Computed values

DFT (r2SCAN) predicts that PtCuGa in P3m1 has a colour CIELAB (L*) of 79, a colour CIELAB (a*) of 4, a colour CIELAB (b*) of 4 and a colour CIELAB (C*) of 6.
DFT (r2SCAN) gives Al4SrBa in #44 a colour CIELAB (L*) of 82, a colour CIELAB (a*) of -1, a colour CIELAB (b*) of -2 and a colour CIELAB (C*) of 2.
DFT (r2SCAN) gives Re2P in Pnma a colour CIELAB (L*) of 78, a colour CIELAB (a*) of 0.00, a colour CIELAB (b*) of 2 and a colour CIELAB (C*) of 2.
DFT (r2SCAN) predicts that Ga5La4Ca in #123 has a colour CIELAB (L*) of 84, a colour CIELAB (a*) of -3, a colour CIELAB (b*) of 1 and a colour CIELAB (C*) of 3.
DFT (r2SCAN) gives CuCoY2C in #123 a colour CIELAB (L*) of 73, a colour CIELAB (a*) of -1, a colour CIELAB (b*) of -3 and a colour CIELAB (C*) of 3.
DFT (r2SCAN) gives InNiPt2 in #139 a colour CIELAB (L*) of 81, a colour CIELAB (a*) of -1, a colour CIELAB (b*) of 0.00 and a colour CIELAB (C*) of 1.
DFT (r2SCAN) gives SnZr2N in #194 a colour CIELAB (L*) of 78, a colour CIELAB (a*) of -1, a colour CIELAB (b*) of -3 and a colour CIELAB (C*) of 4.
DFT (r2SCAN) gives Cu5Pd6Ta in #65 a colour CIELAB (L*) of 83, a colour CIELAB (a*) of -1, a colour CIELAB (b*) of -1 and a colour CIELAB (C*) of 2.
DFT (r2SCAN) predicts that Al9Rh3Ca2 in #63 has a colour CIELAB (L*) of 71, a colour CIELAB (a*) of -1, a colour CIELAB (b*) of -8 and a colour CIELAB (C*) of 8.
r2SCAN+rVV10 gives YLaAsSe in #160 a colour CIELAB (L*) of 54, a colour CIELAB (a*) of -8, a colour CIELAB (b*) of -9 and a colour CIELAB (C*) of 12.
DFT (r2SCAN) predicts that IrZrP in #62 has a colour CIELAB (L*) of 78, a colour CIELAB (a*) of 2, a colour CIELAB (b*) of 4 and a colour CIELAB (C*) of 5.
DFT (r2SCAN) predicts that AlNd3C in #221 has a colour CIELAB (L*) of 77, a colour CIELAB (a*) of -4, a colour CIELAB (b*) of -2 and a colour CIELAB (C*) of 4.
DFT (r2SCAN) predicts that Mg8InAl2 in Imm2 has a colour CIELAB (L*) of 93, a colour CIELAB (a*) of -1, a colour CIELAB (b*) of -1 and a colour CIELAB (C*) of 1.
DFT (r2SCAN) gives GaYbLiF6 in #163 a colour CIELAB (L*) of 22, a colour CIELAB (a*) of -2, a colour CIELAB (b*) of -8 and a colour CIELAB (C*) of 8.
DFT (r2SCAN) gives Zn7NiLa2 in #115 a colour CIELAB (L*) of 81, a colour CIELAB (a*) of 0.00, a colour CIELAB (b*) of 0.00 and a colour CIELAB (C*) of 1.
DFT (r2SCAN) predicts that Au2Mg3Y2 in #12 has a colour CIELAB (L*) of 82, a colour CIELAB (a*) of 1, a colour CIELAB (b*) of 6 and a colour CIELAB (C*) of 6.
DFT (r2SCAN) predicts that SnAlZr4 in #97 has a colour CIELAB (L*) of 77, a colour CIELAB (a*) of 0.00, a colour CIELAB (b*) of 0.00 and a colour CIELAB (C*) of 1.
DFT (r2SCAN) gives InCu2Sr2 in #65 a colour CIELAB (L*) of 77, a colour CIELAB (a*) of 7, a colour CIELAB (b*) of 11 and a colour CIELAB (C*) of 13.
DFT (r2SCAN) predicts that Mg2Pd3Zn in Cmmm has a colour CIELAB (L*) of 82, a colour CIELAB (a*) of 2, a colour CIELAB (b*) of 9 and a colour CIELAB (C*) of 9.
DFT (r2SCAN) predicts that In2Ca4O in #141 has a colour CIELAB (L*) of 76, a colour CIELAB (a*) of 2, a colour CIELAB (b*) of 2 and a colour CIELAB (C*) of 3.
DFT (r2SCAN) gives Pd5Mg2Sc in #139 a colour CIELAB (L*) of 80, a colour CIELAB (a*) of -3, a colour CIELAB (b*) of -5 and a colour CIELAB (C*) of 5.
DFT (r2SCAN) gives Pd2MgP in #62 a colour CIELAB (L*) of 74, a colour CIELAB (a*) of 0.00, a colour CIELAB (b*) of 3 and a colour CIELAB (C*) of 3.
DFT (r2SCAN) predicts that Rh6CaGe3Si in #187 has a colour CIELAB (L*) of 78, a colour CIELAB (a*) of 1, a colour CIELAB (b*) of 4 and a colour CIELAB (C*) of 5.
r2SCAN+rVV10 gives Bi2SrBa2 in #127 a colour CIELAB (L*) of 68, a colour CIELAB (a*) of -1, a colour CIELAB (b*) of -4 and a colour CIELAB (C*) of 4.
DFT (r2SCAN) predicts that ScZn2In in Ama2 has a colour CIELAB (L*) of 80, a colour CIELAB (a*) of 1, a colour CIELAB (b*) of 1 and a colour CIELAB (C*) of 2.
DFT (r2SCAN) predicts that GaZnIrCo in #216 has a colour CIELAB (L*) of 82, a colour CIELAB (a*) of -1, a colour CIELAB (b*) of 9 and a colour CIELAB (C*) of 9.
DFT (r2SCAN) gives AuTi6As2 in #189 a colour CIELAB (L*) of 78, a colour CIELAB (a*) of 4, a colour CIELAB (b*) of 2 and a colour CIELAB (C*) of 4.
DFT (r2SCAN) gives Ti2Cu in I4/mmm a colour CIELAB (L*) of 83, a colour CIELAB (a*) of -4, a colour CIELAB (b*) of 5 and a colour CIELAB (C*) of 6.
r2SCAN+rVV10 predicts that In4Sb3As in #215 has a colour CIELAB (L*) of 69, a colour CIELAB (a*) of 1, a colour CIELAB (b*) of 1 and a colour CIELAB (C*) of 1.
DFT (r2SCAN) predicts that AgErSi in #189 has a colour CIELAB (L*) of 74, a colour CIELAB (a*) of 0.00, a colour CIELAB (b*) of -1 and a colour CIELAB (C*) of 1.
DFT (r2SCAN) predicts that Al3AgSc4 in #123 has a colour CIELAB (L*) of 80, a colour CIELAB (a*) of 0.00, a colour CIELAB (b*) of 4 and a colour CIELAB (C*) of 4.
DFT (r2SCAN) gives D024 ZrPt3 in P63/mmc a colour CIELAB (L*) of 79, a colour CIELAB (a*) of 2, a colour CIELAB (b*) of -2 and a colour CIELAB (C*) of 3.